Simulation summary

r2SCAN meta-GGA run on BeS₂Zn (space group Pmn2₁, orthorhombic), 600 K finished: lattice thermal conductivity within one 100 nm grain (a) = 6.2 W/(m K), lattice thermal conductivity within one 100 nm grain (b) = 3.6 W/(m K), lattice thermal conductivity within one 100 nm grain (c) = 4.0 W/(m K)
r2SCAN meta-GGA run on Al₂Se₆Zn₃ (space group R3, rhombohedral), 300 K finished: lattice thermal conductivity within one 100 nm grain (a) = 2.9 W/(m K), lattice thermal conductivity within one 100 nm grain (b) = 2.9 W/(m K), lattice thermal conductivity within one 100 nm grain (c) = 2.9 W/(m K)
r2SCAN meta-GGA run on BiO₃Zn (space group R3, rhombohedral), 300 K finished: lattice thermal conductivity within one 100 nm grain (a) = 1.7 W/(m K), lattice thermal conductivity within one 100 nm grain (b) = 1.7 W/(m K), lattice thermal conductivity within one 100 nm grain (c) = 1.4 W/(m K)
r2SCAN meta-GGA run on La₂O₉W₂ (space group P1̄, triclinic), 300 K finished: lattice thermal conductivity within one 100 nm grain (a) = 1.7 W/(m K), lattice thermal conductivity within one 100 nm grain (b) = 1.4 W/(m K), lattice thermal conductivity within one 100 nm grain (c) = 1.6 W/(m K)
r2SCAN meta-GGA run on YS₂ (yttrium disulfide) (space group C2/m, monoclinic), 300 K finished: lattice thermal conductivity within one 100 nm grain (a) = 6.0 W/(m K), lattice thermal conductivity within one 100 nm grain (b) = 4.8 W/(m K), lattice thermal conductivity within one 100 nm grain (c) = 5.1 W/(m K)
r2SCAN meta-GGA run on CuF₆RhZn (space group P4₂nm, tetragonal), 300 K finished: lattice thermal conductivity within one 100 nm grain (a) = 2.5 W/(m K), lattice thermal conductivity within one 100 nm grain (b) = 2.5 W/(m K), lattice thermal conductivity within one 100 nm grain (c) = 2.6 W/(m K)
r2SCAN+U run on Mn2VF6 (space group P42/mnm), at 300 K finished: lattice thermal conductivity within one 100 nm grain (a) = 4.8 W/(m K), lattice thermal conductivity within one 100 nm grain (b) = 4.8 W/(m K), lattice thermal conductivity within one 100 nm grain (c) = 6.7 W/(m K)
r2SCAN+rVV10 run on SSe₃Sn₂ (space group Pm, monoclinic), 300 K finished: lattice thermal conductivity within one 100 nm grain (a) = 0.63 W/(m K), lattice thermal conductivity within one 100 nm grain (b) = 6.1 W/(m K), lattice thermal conductivity within one 100 nm grain (c) = 5.8 W/(m K)
r2SCAN meta-GGA run on Cu₂O₄Zn (space group I4₁/amd, tetragonal), 600 K finished: lattice thermal conductivity within one 100 nm grain (a) = 12 W/(m K), lattice thermal conductivity within one 100 nm grain (b) = 12 W/(m K), lattice thermal conductivity within one 100 nm grain (c) = 2.0 W/(m K)
r2SCAN+rVV10 run on Mg2CdTe3 (space group Cc), at 300 K finished: lattice thermal conductivity within one 100 nm grain (a) = 2.0 W/(m K), lattice thermal conductivity within one 100 nm grain (b) = 1.8 W/(m K), lattice thermal conductivity within one 100 nm grain (c) = 2.1 W/(m K)
r2SCAN meta-GGA run on Nb₄O₁₅Sr₅ (space group P3̄c1, trigonal), 300 K finished: lattice thermal conductivity within one 100 nm grain (a) = 1.9 W/(m K), lattice thermal conductivity within one 100 nm grain (b) = 1.9 W/(m K), lattice thermal conductivity within one 100 nm grain (c) = 1.6 W/(m K)